r2SCAN meta-GGA gives BaSrSnO4 (Cmcm, No. 63) an energy above hull (E_hull) of 18 meV atom⁻¹, an E_coh per atom of 5.25 eV per atom, a density ρ of 6.17 g cm⁻³ and a spin-orbit-corrected formation energy per atom of -2.606 eV per atom.
DFT (PBEsol) gives wurtzite MgTe (strained +4.5% in shear between [11-20] and [0001]) a lowest q = 0 optical phonon frequency ν_opt (minus sign if imaginary) of 36.34 cm-1, an isotropic average of the lattice thermal conductivity tensor at room temperature of 7.835 W/mK, a lattice contribution to the thermal conductivity normal to the c axis at room temperature of 7.589 W/mK, a c-axis lattice thermal conductivity at room temperature of 8.327 W/mK and a directionally averaged lattice thermal conductivity at room temperature without isotope scattering of 8.053 W/mK.
r2SCAN meta-GGA predicts that Sr5Ga6O14 (P2_1/c, No. 14) (T = 300 K) has a wavenumber below which vibrational modes carry 50% of the heat current of 46 cm-1 and a wavenumber below which vibrational modes carry 90% of the heat current of 242 cm-1.
r²SCAN+rVV10 gives K2Tl3AgBr6 (C2/m, No. 12) a CBM effective mass of 0.38 m_0.
PET-MAD-S 1.6 (machine-learned potential) gives the Rh7Pt2 (0001) surface (P-31m, No. 162) (6.6 Å thick film) a surface formation energy of 2.44 J m-2.
r²SCAN+rVV10 with HSE06 band edges predicts that cubic AlSb(110) with a monoclinic Ga4GeO8(001) overlayer has a ΔEv (Ga4GeO8 relative to AlSb) of -3.31 eV and a ΔEc (Ga4GeO8 relative to AlSb) of -0.61 eV.
r²SCAN+D3(BJ) gives SnH2F2 (C2/c) (at 2 GPa) (remark: doubtful) a cell parameter a of 8.109 Å, a lattice constant b of 3.962 Å, a lattice parameter c of 6.859 Å, a density ρ of 4.987 g cm⁻³ and a volumetric strain of -14.67 %.
r²SCAN+U and HSE06 predicts that MnGa2WO8 (Cmmm) has a position of the strongest infrared absorption band of 552 cm-1, an absolute infrared intensity of the most intense band of 3664 km/mol, a total infrared absorption intensity of 15852 km/mol and a highest longitudinal-optic (LO) polar mode frequency of 840 cm-1.
r2SCAN meta-GGA predicts that Ta4GeSi7 (P3212) has a ΔHf of -0.42 eV per atom.
r2SCAN meta-GGA predicts that BaAu4In6 (P-6m2, No. 187) has a minimum gold–indium bond distance d_min of 2.82 Å and a minimum barium–indium bond distance d_min of 3.61 Å.
r2SCAN meta-GGA gives the (111) surface of thenardite (Na2SO4) (Fddd, No. 70) (outermost layer Na, subsurface O, from the bulk band edges) a valence band maximum below the vacuum level of 5.45 eV.
r2SCAN meta-GGA predicts that SiPN3 (P2_1, No. 4) (remark: signs depend on the cell's orientation) has a Pockels tensor component r22 (electronic part) of -0.52 pm/V, a Pockels tensor component r43 (electronic part) of 0.54 pm/V, a Pockels tensor component r32 (electronic part) of 0.50 pm/V, a Pockels tensor component r12 (electronic part) of 0.37 pm/V, a Pockels tensor component r61 (electronic part) of 0.35 pm/V and a Pockels tensor component r41 (electronic part) of 0.00 pm/V.